According to r2SCAN meta-GGA, a dilute As solute in Pt2Si (I4/mmm) (remark: it replaces Si; with a chemical potential of -1.88 eV for the replaced atom) has a solution enthalpy referenced to the pure solute element of 0.17 eV.